Compound  Space group  System  Method  Remark  Heat of solution from its element [eV]
GaZrPt$_2$  Cmcm, #63  dilute solid solution of copper  r2SCAN meta-GGA  it replaces Ga; with a chemical potential of -0.72 eV for the replaced atom  0.32
ordered NiGe$_{0.5}$Si$_{0.5}$  P2$_1$/m, #11  dilute solid solution of phosphorus  r2SCAN meta-GGA  it replaces Si; with a chemical potential of -0.53 eV for the replaced atom  -0.46